{"compound": "NbV₄Pd₅", "space_group": "P4/mmm, No. 123", "method": "LDA", "remark": "doubtful: it includes the strain energy of another functional's geometry", "formation enthalpy [eV/atom]": -0.22}
{"compound": "CuZnPtO₄", "space_group": "Imma, No. 74", "method": "r2SCAN+U", "absolute value of the spin moment μS at the Cu site (SOC included) [μB]": 0.69}
{"compound": "Fe(SCN)2", "space_group": "C2/m", "method": "r2SCAN+rVV10", "shear modulus [GPa]": 13.3, "E-modulus [GPa]": 34.2, "Poisson's ratio ν": 0.28, "theoretical density [g/cm^3]": 2.49, "bulk modulus (K) [GPa]": 21.5, "A^U": 5.0}
{"compound": "GdB₂O₄(OH)", "space_group": "P2₁, No. 4", "method": "r²SCAN", "formation enthalpy [eV/atom]": -2.71}
{"compound": "YTaIr", "space_group": "Imma", "method": "r²SCAN", "small-sphere absorption in water over the 400–700 nm range [μm²/μm³]": 13, "small-sphere absorption in water over the 700–1350 nm range [μm²/μm³]": 5.0}
{"compound": "Y₂CN₂O₂", "space_group": "P6₃/mmc, No. 194", "method": "PBEsol", "wavenumber of the lowest-lying optical phonon at the Brillouin zone centre (negative if imaginary) [cm⁻¹]": 17.57, "orientation-averaged phonon thermal conductivity at 300 K [W/mK]": 8.247, "phonon thermal conductivity perpendicular to the c-axis at 300 K [W/mK]": 10.11, "directionally averaged lattice thermal conductivity at 300 K without isotope scattering [W/mK]": 8.249}
{"compound": "CdSb2O6", "space_group": "P-31m", "system": "at 300 K", "method": "r²SCAN", "cubic-to-harmonic force ratio in percent at classical thermal displacements": 13, "four-phonon percentage of the total scattering rate of heat-carrying phonons": 8, "coherences' conductivity κC as a percentage of total lattice thermal conductivity": 2}
{"compound": "AuIrF₆", "space_group": "P1̄, No. 2", "method": "r²SCAN", "compression modulus [GPa]": 29}